r²SCAN predicts that Y4AsS2 (C2/m) has a unit cell volume (Z = 2) of 347.5 Å³.

r2SCAN+D3(BJ) predicts that C24H18N6 (P-1) has a unit-cell volume of 464.0 Å³, a number of formula units Z of 1 and a volume per atom of 9.667 Å³.

r2SCAN+U gives Ti5IrO12 (I41md, tetragonal) a cell volume of 758.2 Å³ and a number of atoms in the cell of 72.

r²SCAN predicts that La2GdAu3In3 (Amm2, orthorhombic) has a unit-cell volume of 445.7 Å³ and a number of atoms in the cell of 18.

LDA predicts that Cd5S4Te (I-4m2, tetragonal) has a unit cell volume of 521.2 Å³ and a number of atoms in the cell of 20.

r²SCAN predicts that CaYPd4 (F-43m) has a unit cell volume of 448.8 Å³, a number of formula units Z of 4 and a volume per atom of 18.70 Å³.

PET-OMat-S (machine-learned potential) gives Hf4SnPbAs6 (I-42m, tetragonal) a conventional cell volume of 499.0 Å³ and a number of formula units Z of 2.

r²SCAN predicts that VCo3Ni2 (C2/m, monoclinic) (remark: doubtful) has a cell volume V (Z = 2) of 131.9 Å³.

r2SCAN+D4 gives Li2AgBi (Pnma, orthorhombic) a volume of the unit cell (16 atoms) of 308.5 Å³.

r²SCAN gives In3AlSb4 (Pm) a cell volume (8 atoms) of 269.4 Å³ and a volume per atom of 33.68 Å³.

HSE06 predicts that Na4SeS3 (P3m1, trigonal) has a unit cell volume of 184.2 Å³ and a number of atoms in the cell of 8.

r²SCAN predicts that Bi2FeO6 (C2/c, monoclinic) has a unit cell volume of 490.3 Å³ and a number of formula units Z of 4.

PBE gives PbHfO3 (I4/m) a unit cell volume of 704.2 Å³, a number of formula units Z of 8 and a volume per atom of 17.60 Å³.

r2SCAN+rVV10 gives antiperovskite Ca3SnO (Pm-3m) a cell volume (5 atoms) of 110.5 Å³.

r2SCAN+rVV10 predicts that PbSbTe3 (R3m, rhombohedral) has a cell volume (hexagonal axes) of 493.8 Å³ and a number of formula units Z of 3.

PW91 predicts that InF3 (R-3c) has a unit-cell volume (hexagonal axes) of 385.1 Å³, a number of formula units Z of 6 and a volume per atom of 16.05 Å³.

r2SCAN+rVV10 gives CsNb4Si4Sb4 (Cmmm, orthorhombic) a conventional cell volume of 644.0 Å³ and a number of formula units Z of 2.

mBEEF gives MgTaIr2 (P4/mmm, tetragonal) a cell volume V of 60.60 Å³ and a number of atoms in the cell of 4.

LDA predicts that TaNbCo6 (P-6m2, hexagonal) has a unit cell volume of 90.21 Å³, a number of atoms in the cell of 8 and a volume per atom of 11.28 Å³.

SevenNet-l3i5 (machine-learned potential) predicts that K2OsI5Br (I4mm, tetragonal) has a volume of the conventional unit cell (18 atoms) of 707.0 Å³.

r2SCAN+U gives Np(PO4)Cl (C2/m, monoclinic) a unit-cell volume (Z = 4) of 421.7 Å³.

rev-vdW-DF2 predicts that B2 PdCu (Pm-3m, cubic) has a unit cell volume of 26.63 Å³ and a number of formula units Z of 1.

PBEsol gives TiSe2 (titanium(IV) selenide) (Pca21, orthorhombic) a cell volume V of 235.9 Å³ and a number of formula units Z of 4.

PBEsol gives ScAl2GaN4 (Pmm2, orthorhombic) a cell volume of 92.65 Å³ and a number of atoms in the cell of 8.

PBE gives PbGe (R-3m, rhombohedral) a conventional cell volume (hexagonal axes) of 344.3 Å³ and a number of formula units Z of 6.

r2SCAN+rVV10 gives Y2Te2S (R-3m) a cell volume V (hexagonal axes, 15 atoms) of 456.4 Å³ and a volume per atom of 30.43 Å³.

TM predicts that Rh2LiSi2 (P4/mbm) has a volume of the conventional unit cell (Z = 2) of 132.9 Å³.

optB86b-vdW predicts that Pt17BO36 (P-3m1, trigonal) has a unit cell volume of 625.9 Å³ and a number of formula units Z of 1.

BEEF-vdW predicts that CsTlCdTiO4 (I-4, tetragonal) has a unit cell volume (Z = 2) of 325.9 Å³.

PBEsol gives CdMgSSe (Cm, monoclinic) a conventional cell volume of 404.6 Å³, a number of formula units Z of 4 and a volume per atom of 25.29 Å³.

PET-OMAD-S+D3(BJ) (machine-learned potential) gives In2AsSb (P-4m2) a unit cell volume of 121.1 Å³ and a number of atoms in the cell of 4.

r²SCAN gives Zn3InSi (P4/mmm, tetragonal) a cell volume V of 177.6 Å³ and a number of atoms in the cell of 10.